tetragonal Sr2ZnN2 (space group I4/mmm), V_{N} defect | r2SCAN with HSE06 band edges (remark: further charges may be stable) | (0/+) donor level above the valence band: 1.65 eV | donor ionization energy (0/+): 0.02 eV
monoclinic BaPd(SO4)2 (space group C2/m), V_{Pd} defect | HSE | (2−/−) double acceptor level above the valence band: 1.83 eV | (2−/−) double acceptor level below the conduction band: 1.49 eV
SrBi6O4(PO4)4 (space group P-1), V on Bi's site, site 2i at 0.33 0.13 0.51 | HSE | (+/2+) double donor level above the valence band: 1.59 eV | (+/2+) double donor level below the conduction band: 3.34 eV | (0/+) donor level above the valence band: 2.08 eV | donor ionization energy (0/+): 2.85 eV | acceptor ionization energy (−/0): 3.49 eV | (−/0) acceptor level below the conduction band: 1.44 eV
tetragonal BaZrN2 (space group P4/nmm), V_{Zr} defect | HSE (remark: further charges may be stable) | (4−/3−) transition level above the valence band: 1.74 eV | (4−/3−) transition level below the conduction band: 0.32 eV
LaZn3As3 (space group Pnma), C on As's site, site 4c at 0.41 0.25 0.38 | HSE | acceptor ionization energy (−/0): 0.00 eV | (−/0) acceptor level below the conduction band: 0.44 eV
4H-SiC (space group P63mc), Fe on Si's site, site 2b at 1/3 2/3 0.25 | r2SCAN with HSE06 band edges | (2−/−) double acceptor level above the valence band: 3.13 eV | (2−/−) double acceptor level below the conduction band: 0.01 eV
trigonal Hf2N2S (space group P-3m1), Fe_{Hf} defect | r2SCAN with HSE06 band edges (remark: further charges may be stable) | acceptor ionization energy (−/0): 0.29 eV | (−/0) acceptor level below the conduction band: 1.48 eV | (2−/−) double acceptor level above the valence band: 1.61 eV | (2−/−) double acceptor level below the conduction band: 0.16 eV
bixbyite In2O3 (space group Ia-3), F_{i} defect | r2SCAN with HSE06 band edges (remark: further charges may be stable) | acceptor ionization energy (−/0): 1.12 eV | (−/0) acceptor level below the conduction band: 1.48 eV
As2SeS2 (space group P21/c), N on S's site, site 4e at 0.37 0.63 0.38 | HSE | acceptor ionization energy (−/0): 0.60 eV | (−/0) acceptor level below the conduction band: 1.19 eV
orthorhombic BaY2O4 (space group Pnma), K_{Ba} defect | r2SCAN with HSE06 band edges | acceptor ionization energy (−/0): 0.75 eV | (−/0) acceptor level below the conduction band: 4.09 eV
monoclinic ZrO2 (space group P2_1/c), La_{Zr}–Sc_{Zr} complex | r²SCAN (remark: the host may rearrange around La_Zr–Sc_Zr(0)) | (2−/0) transition level above the valence band: 0.67 eV
orthorhombic Ba2ZnBi2 (space group Ibam), V_{Zn} defect | r2SCAN+rVV10 with HSE06 band edges | acceptor ionization energy (−/0): 0.01 eV | (−/0) acceptor level below the conduction band: 0.54 eV | (2−/−) double acceptor level above the valence band: 0.04 eV | (2−/−) double acceptor level below the conduction band: 0.51 eV
monoclinic Y(CN2)F (space group P2_1/m), H_{i} defect | HSE | (−/+) transition level above the valence band: 2.81 eV | (−/+) transition level below the conduction band: 1.75 eV
monoclinic AgIr(SO4)2 (space group C2/m), Sr_{Ag} defect | DD-RSH-CAM (remark: further charges may be stable) | (0/+) donor level above the valence band: 3.63 eV | donor ionization energy (0/+): 2.24 eV
chalcopyrite BeSiN2 (space group I-42d), Be_{Si} defect | DD-RSH-CAM | (2−/−) double acceptor level above the valence band: 2.65 eV | (2−/−) double acceptor level below the conduction band: 3.15 eV
monoclinic Sc2GeTe4 (space group C2/m), Sc_{i} defect | r2SCAN+rVV10 with HSE06 band edges (remark: further charges may be stable) | (2+/3+) triple donor level above the valence band: 0.51 eV | (2+/3+) triple donor level below the conduction band: 0.29 eV